Compound; Space group; Theory; Remark; Result
La4Al3FeC4N4; I-42m; MACE-MPA-0 (machine-learned potential); -; unit-cell volume (32 atoms) 421.2 Å³
HfPtCuIn; F-43m; MS1; -; "unit-cell volume 266.8 Å³; number of atoms in the cell 16"
orthorhombic SnPd; -; r2SCAN+rVV10; -; unit-cell volume (Z = 4) 153.4 Å³
ordered HgSe0.8Te0.2; I-4m2; PBEsol+D3(BJ); -; "unit-cell volume 582.3 Å³; number of atoms in the cell 20; volume per atom 29.12 Å³"
ZrSSe; Pnma; DFT (r2SCAN); -; "unit-cell volume 262.8 Å³; number of formula units Z 4"
NbTaCr2F12; I4/mmm; PET-OMat-S (machine-learned potential); doubtful: it relaxed to a cell whose proportions differ from the given one's by over 8%; "unit-cell volume 610.0 Å³; number of formula units Z 2"
InScTe3; Cmc21; optB86b-vdW; -; "unit-cell volume 653.0 Å³; number of formula units Z 4"
AlAuSe2; P-3m1; DFT-PBEsol; -; "unit-cell volume 78.32 Å³; number of formula units Z 1; volume per atom 19.58 Å³"
Si4GeC2Sn; P3m1; DFT-PBEsol; -; "unit-cell volume 132.3 Å³; number of formula units Z 1"
PdSiS3; Pbam; rev-vdW-DF2; -; "unit-cell volume (Z = 4) 422.6 Å³; volume per atom 21.13 Å³"
SnAuAg2; Pm; MACE-MPA-0 (machine-learned potential); -; unit-cell volume (Z = 2) 156.2 Å³
Ag15Cu8CdP8O32; P1; DFT (r2SCAN); -; "unit-cell volume 1635 Å³; number of atoms in the cell 128"